Calculated properties

Crystal; Symmetry; Functional; Bulk elastic modulus [GPa]
Mn2FeO5; Cmcm, #63; DFT (r2SCAN); 175